First-principles data

* InAg2ScO4 (P-3m1, No. 164), (10-10) facet, 11.2 Å film: DFT (PBEsol) surface EA 4.7 eV
* MnBaAsF (P4/nmm, No. 129), (100) facet, MnBaAsF-terminated, with MnBaAsF beneath, from the bulk band edges: DFT (r2SCAN) surface EA 2.1 eV
* Sc2Te3 (Fddd), (001) surface, 12.2 Å film: hybrid DFT (HSE06) surface EA 4.0 eV
* Ba4SbTe2Br (I4/mmm, No. 139), (100) facet, 6.9 Å film: DFT (PBEsol) surface EA 2.5 eV